We ran r²SCAN on CaPd$_2$P$_2$ (I4/mmm, #139) and found that its resistivity at 300 K is 20.0 μΩ cm. We ran r²SCAN on ScZr$_3$Ga$_2$ (P$\bar{4}$m2, #115) and found that its resistivity at 300 K is 56.4 μΩ cm.